DFT results

At the optB88-vdW level, InSn [P4/mmm] (at 2 GPa) (remark: without LO-TO splitting) shows an ω_max(Γ) of 91 cm-1.